When MnZn6 [Fm-3m] is calculated with r2SCAN, the small-sphere absorption in water over the 400–700 nm range is 11 μm²/μm³ and the small-sphere absorption in water over the 700–1350 nm range is 3.1 μm²/μm³. When Sr4Nb3VO12 [Im-3m] is calculated with r2SCAN+U, the Nb 4d electron count per atom (filled states) is 2.8, the centroid of the occupied Nb 4d PDOS (EF = 0) is -6.45 eV, the V 3d electron count per atom (filled states) is 3.3, the centroid of the occupied V 3d PDOS (EF = 0) is -2.37 eV, the O 2p electron count per atom (filled states) is 5.0 and the centroid of the occupied O 2p PDOS (EF = 0) is -5.68 eV. When Al4SbAs3 [P-43m] is calculated with r2SCAN+rVV10, the Wulff shape elongation is 1, the particle flatness (Wulff model) is 1, the Wulff area ratio A_{hkl}/A_total for the dominant form is 99 %, the mean specific surface energy of the Wulff polyhedron is 0.879 J/m2, the energy of formation of a 5 nm nanocrystal is -0.309 eV per atom and the sphericity Ψ of the equilibrium particle shape is 0.91. When InAlF6 [R-3] is calculated with r2SCAN, the E_form is -3.3 eV per atom. We ran SOGGA on Ba2Ag [P-3m1] and found that its E_form is 0.0 eV per atom. When Ca2CdZnSe2S2 [C2] is calculated with PET-MAD-S 1.6 (machine-learned potential), the lowest zone-centre optic mode frequency (negative when imaginary) is 59.91 cm⁻¹. We ran r2SCAN on Ba2Pd2Ga [C2/c] and found that its ħω_p (intraband, unscreened) is 2.32 eV, its lowest of the three principal unscreened plasma energies is 1.59 eV, its lowest bulk plasmon energy is 7.15 eV, its −Re(ε)/Im(ε) at a wavelength of 633 nm is 0.25, its fraction of incident sunlight absorbed by an opaque specimen is 45 % and its luminous transmittance of a 10 nm thick film is 36 %. When Y2Ir3ZnGe4 [P-4m2] is calculated with r2SCAN, the Y 4d partial density of states at the Fermi level per eV per Y atom is 0.60, the Ir 5d partial density of states at the Fermi level per eV per Ir atom is 0.56, the Zn 3d partial density of states at the Fermi level per eV per Zn atom is 0.019, the Ge 4s partial density of states at the Fermi level per eV per Ge atom is 0.025 and the Ge 4p partial density of states at the Fermi level per eV per Ge atom is 0.32. We ran r2SCAN on Cs2SrIrO6 [Fm-3m] and found that its on-site magnetic moment m_Ir is 0.33 μ_B and its on-site magnetic moment m_O is 0.05 μ_B. We ran rVV10 on a neutral Se vacancy (site 3 of 3) in Pt5S4Se6 [P-3m1] (60-atom cell, from the pure elements) and found that its formation energy is 1.6 eV. When electron transport in KNOF2 [Pnma] is calculated with HSE06+SOC (remark: The electrons are so heavy that they may hop rather than move in bands, which the calculation assumes), the Seebeck coefficient at room temperature and a carrier concentration of 1e+18 cm⁻³ is -745 uV/K, the Seebeck coefficient at room temperature and a carrier concentration of 1e+19 cm⁻³ is -547 uV/K, the Seebeck coefficient at room temperature and a carrier concentration of 1e+20 cm⁻³ is -350 uV/K and the Seebeck coefficient at room temperature and a carrier concentration of 1e+21 cm⁻³ is -164 uV/K. When PuO2(NO3) [Imm2] is calculated with r2SCAN+rVV10, the electron band mass is 4.50 mₑ. We ran r2SCAN on SrMgZnGa2 [I-4m2] and found that its g(EF) is 0.36 per eV per atom. We ran HSE06 on bismuth occupying the germanium site at the interface of GaAs grown on (110)-oriented germanium (1.46×10¹⁴ per cm²) and found that its impurity energy at the interface relative to the Ge interior is -0.02 eV. We ran r2SCAN on Y2SiP [Cmcm] and found that its ρ_calc is 4.37 g/cc, its E_compound − E_competing phases is 20 meV/atom, its cohesive energy of the solid is 5.45 eV per atom and its Fermi-level density of states is 0.29 per eV per atom. When Pt2CoAl3 [P4/mmm] is calculated with PBEsol, the B0 is 201 GPa.